Simulation summary

crystal & symmetry & theory & result \\
\hline
Pb$_4$CdTeSe$_4$ & I4/m, No. 87 & GFN1-xTB (tight binding) & volume of the conventional unit cell 538.3 Å³; number of formula units Z 2 \\
K$_3$MgNi$_2$F$_9$ & P-3m1, No. 164 & r2SCAN+U & volume of the conventional unit cell (15 atoms) 192.3 Å³ \\
Fe4Pt5 & I4/mmm & r²SCAN & volume of the conventional unit cell (Z = 2) 255.7 Å³ \\
Zn$_3$Sn$_2$Te$_5$ & Cm, No. 8 & r2SCAN+rVV10 & volume of the conventional unit cell 605.8 Å³; number of atoms in the cell 20; volume per atom 30.29 Å³ \\
CrVO3F & Amm2 & PBE+U & volume of the conventional unit cell 130.7 Å³; number of atoms in the cell 12 \\
BaCa$_5$Ir$_2$O$_{12}$ & P1, No. 1 & GGA-PBEsol & volume of the conventional unit cell 287.2 Å³; number of formula units Z 1 \\
Y$_2$MnCoSi$_2$C & Cm, No. 8 & r²SCAN & volume of the conventional unit cell 219.5 Å³; number of formula units Z 2; volume per atom 15.68 Å³ \\
Sc4SnO8 & C2/m & r²SCAN & volume of the conventional unit cell (Z = 2) 352.4 Å³ \\